Computed values

## VKI3 (space group P6_3/mmc)
MACE-MPA-0 (machine-learned potential) results
remark: not the ground state
unit-cell volume (10 atoms): 394.8 Å³